Compound & Space group & Case & Method & Result & experiment \\
\hline
mayenite electride (C12A7:e-) (Ca6Al7O16) & - & - & r²SCAN & convex hull distance ΔE_hull 0.0 meV/atom; energy of cohesion 6.14 eV per atom; density of states at the Fermi energy 0.07 per eV per atom; band value of the electronic specific heat coefficient 5.2 mJ/(mol K²); mass per unit volume 2.64 g/cm^3 & - \\
Y₂Fe₂Si₂B & C2/m & - & r²SCAN & convex hull distance ΔE_hull 46 meV/atom; energy of cohesion 5.30 eV per atom; density of states at the Fermi energy 0.34 per eV per atom; band value of the electronic specific heat coefficient 5.60 mJ/(mol K²); mass per unit volume 5.28 g/cm^3 & - \\
NiRhPtGa & I4̄m2 & - & r²SCAN & convex hull distance ΔE_hull 14 meV/atom; energy of cohesion 5.09 eV per atom; density of states at the Fermi energy 0.61 per eV per atom; band value of the electronic specific heat coefficient 5.76 mJ/(mol K²); mass per unit volume 13.22 g/cm^3; formation energy with SOC -0.423 eV per atom & - \\
Y₆Sn₂BiSe₃ & C2/m & - & r2SCAN+rVV10 & convex hull distance ΔE_hull 32 meV/atom; energy of cohesion 5.15 eV per atom; density of states at the Fermi energy 0.22 per eV per atom; band value of the electronic specific heat coefficient 6.2 mJ/(mol K²); mass per unit volume 6.20 g/cm^3; formation energy with SOC -1.513 eV per atom & - \\
Zr₂Co₃RhIn₂ & Pn3̄m & double counting: fixed, bands: r2scan, kelvin: 600 & r2SCAN+DMFT at 600 K with a fixed double counting & magnetic-ion contribution to the states at the poorer edge of the DMFT gap (0 if there is no gap or a wide band sets it) 0.00 %; electronic heat capacity coefficient by DMFT 52.0 mJ/(mol K²) & - \\
Ti2RuGa2 & P4/mbm & - & r²SCAN & convex hull distance ΔE_hull 89 meV/atom; energy of cohesion 4.80 eV per atom; density of states at the Fermi energy 0.18 per eV per atom; band value of the electronic specific heat coefficient 2.05 mJ/(mol K²); mass per unit volume 7.42 g/cm^3 & - \\
BaEu₂VO₅ & Immm & - & r2SCAN+U & convex hull distance ΔE_hull 0.0 meV/atom; density of states at the Fermi energy 0.83 per eV per atom; band value of the electronic specific heat coefficient 17.64 mJ/(mol K²); mass per unit volume 7.28 g/cm^3 & - \\
LaIrPd & Imma & - & PBEsol+DMFT & γ 4.248 mJ/(mol K²) & - \\
Ir₃InAl₂ & P4/mmm & - & r²SCAN & convex hull distance ΔE_hull 17 meV/atom; energy of cohesion 5.90 eV per atom; density of states at the Fermi energy 0.30 per eV per atom; band value of the electronic specific heat coefficient 4.20 mJ/(mol K²); mass per unit volume 14.17 g/cm^3; formation energy with SOC -0.715 eV per atom & - \\
Zr4Rh3Pd & Pm & - & r²SCAN & convex hull distance ΔE_hull 1 meV/atom; energy of cohesion 6.22 eV per atom; density of states at the Fermi energy 0.81 per eV per atom; band value of the electronic specific heat coefficient 15.36 mJ/(mol K²); mass per unit volume 8.84 g/cm^3 & - \\
La₃AuO₆ & P2/m & - & r²SCAN & S_vib(50 K) 23 J/(mol K); S_vib(100 K) 74 J/(mol K); S_vib(200 K) 172 J/(mol K); S_vib(298 K) 249 J/(mol K); S_vib(600 K) 406 J/(mol K); S_vib(1000 K) 530 J/(mol K) & - \\
TlCu(SO₄)(OH) & P2₁/m & - & r2SCAN+rVV10 & S_vib(50 K) 36.9 J/(mol K); S_vib(100 K) 81.0 J/(mol K); S_vib(200 K) 150.3 J/(mol K); S_vib(298 K) 203.4 J/(mol K); S_vib(600 K) 323.1 J/(mol K); S_vib(1000 K) 424.8 J/(mol K) & - \\
Zr₆CoSn₂ & P6̄2m & - & r²SCAN & convex hull distance ΔE_hull 0.0 meV/atom; energy of cohesion 5.49 eV per atom; density of states at the Fermi energy 0.91 per eV per atom; band value of the electronic specific heat coefficient 19.26 mJ/(mol K²); mass per unit volume 7.27 g/cm^3; formation energy with SOC -0.448 eV per atom & - \\
ScPdIn₅ & P4/mmm & - & r²SCAN & convex hull distance ΔE_hull 14 meV/atom; energy of cohesion 3.30 eV per atom; density of states at the Fermi energy 0.38 per eV per atom; band value of the electronic specific heat coefficient 6.37 mJ/(mol K²); mass per unit volume 7.72 g/cm^3 & - \\
rock-salt gallium monotelluride (GaTe) & - & - & r²SCAN & convex hull distance ΔE_hull 229 meV/atom; energy of cohesion 2.77 eV per atom; density of states at the Fermi energy 0.37 per eV per atom; band value of the electronic specific heat coefficient 1.76 mJ/(mol K²); mass per unit volume 6.52 g/cm^3; formation energy with SOC -0.211 eV per atom & GaTe (C2/m): formation enthalpy = -78 kJ/mol (298 K, calorimetry); GaTe (monoclinic, C2/m): density = 5.44 g/cm³ \\
NiMnF₆ & R3̄ & - & r2SCAN+U & S_vib(50 K) 8.8 J/(mol K); S_vib(100 K) 37.6 J/(mol K); S_vib(200 K) 105.6 J/(mol K); S_vib(298 K) 163.2 J/(mol K); S_vib(600 K) 286.4 J/(mol K); S_vib(1000 K) 384.0 J/(mol K) & - \\